First-principles data

Sr9Mg4Sb9 [Pbam, no. 55] was studied in DFT (r2SCAN), where its magnetic moment equals 0.00 μB/formula unit.